{"compound": "orthorhombic Rb2CrO4 (rubidium chromate)", "space_group": "Pnma, orthorhombic", "system": "(102)-oriented surface, without spin polarization", "method": "r2SCAN+U", "surface energy γ [J/m2]": 0.28}
{"compound": "Ni2Ge on Si(001)", "method": "r2SCAN with HSE06 band edges", "electron Schottky barrier [eV]": 0.530, "hole Schottky barrier [eV]": 0.589}
{"compound": "orthorhombic Cu2ZnGeSe2S2", "space_group": "Pmn21, orthorhombic", "system": "N-for-S substitution, lattice site 2a (0 0.34 0.11), growth environment most favourable for its incorporation", "method": "r2SCAN with HSE06 band edges", "E_form (EF at midgap) [eV]": 2.28}
{"compound": "cubic Ca6SbO8", "space_group": "Fm-3m, cubic", "method": "r²SCAN", "Vzz at the Ca nucleus [×10²¹ V/m²]": 2.28, "asymmetry parameter η of the Ca EFG tensor": 0.52, "modulus of the calcium nuclear quadrupole coupling e²Qq/h [MHz]": 2.25, "highest pure quadrupole resonance frequency of calcium [MHz]": 0.469, "Vzz at the Sb nucleus [×10²¹ V/m²]": 0.00}
{"compound": "rhombohedral Hf2NbN2", "space_group": "R-3m, rhombohedral", "method": "r²SCAN", "density of states within about 0.2 eV of the Fermi energy [states/eV per atom]": 0.377, "ħω_p (directional average) [eV]": 4.938, "unscreened plasma energy in the basal plane [eV]": 4.079, "Drude plasma energy ħω_p along the c axis [eV]": 6.314, "orientationally averaged ρλ figure of merit [10⁻¹⁶ Ω m²]": 11.96, "in-plane ρλ product [10⁻¹⁶ Ω m²]": 16.48}
{"compound": "triclinic AgCu2(O2)(SO4)2", "space_group": "P-1, triclinic", "method": "r2SCAN+U", "volumetric mass density [g/cm3]": 4.14, "formation energy with respect to competing phases [meV atom⁻¹]": 37}
{"compound": "tetragonal GdNiSb2", "space_group": "P4/nmm, tetragonal", "method": "r²SCAN", "interband contribution to ε2 at 0.5 eV": 93, "interband contribution to ε2 at 0.75 eV": 51, "interband contribution to ε2 at 1 eV": 31, "interband contribution to ε2 at 1.25 eV": 20, "interband contribution to ε2 at 1.5 eV": 15, "interband contribution to ε2 at 2 eV": 11}
{"compound": "monoclinic PtPd2Ag6", "space_group": "C2/m, monoclinic", "system": "Au-for-Ag substitution (next to 8 Ag, 1 Pd and 3 Pt), 4.17% Au doping", "method": "r²SCAN", "density of states within about 0.4 eV of the Fermi energy [states/eV per atom]": 0.289}